C₈H₁₆MnN₈O₆ (#14); r2SCAN+rVV10; average spin moment per Mn atom including induced moments: 5 μ_B
NiMnIO₆ (#15); r2SCAN+U; average spin moment per Ni atom including induced moments: 2 μ_B; average spin moment per Mn atom including induced moments: 4 μ_B
AgCrF4 (Cmmm); r2SCAN+U; average spin moment per Cr atom including induced moments: 3 μ_B
MnPtTeO₆ (#163); r2SCAN+U; average spin moment per Mn atom including induced moments: 5 μ_B